DFT results

| crystal | symmetry | functional | result |
|---|---|---|---|
| L12 FeNi3 | - | DFT-r2SCAN | mean linear thermal expansivity at 1000 K 11.3 ppm/°C; mean linear thermal expansivity at 1300 K 11.3 ppm/°C |
| double perovskite Ca2CoWO6 | - | r2SCAN+U | mean linear thermal expansivity at 1000 K 11.4 ppm/°C |
| ordered Ga0.5Al0.5Sb | #122 | r2SCAN+rVV10 | mean linear thermal expansivity at 1000 K 6.2 ppm/°C; mean linear thermal expansivity at 1300 K 6.2 ppm/°C |